Simulation summary

Compound  Theory  Remark  Valence offset (film less substrate) [eV]  Conduction offset (film less substrate) [eV]
I-42d AgAlSe2(110) on I-42d MgSiAs2(110)  r²SCAN+rVV10 with dielectric-dependent hybrid r²SCAN band edges  not checked against measurements  -0.76  0.05
I4/mmm Na2HgO2(001) on I-42m Cu2CdSiTe4(110)  r²SCAN+rVV10 with HSE06 band edges  -  -0.66  0.99
SiC2N4(110) grown on AlGaAs2(100) [zincblende (110)]  r²SCAN+rVV10 with HSE06 band edges  -  -1.78  2.03
P-3m1 BaMg2P2(10-11) on P63mc CdS(10-10)  r²SCAN+rVV10 with HSE06 band edges  -  0.898  0.463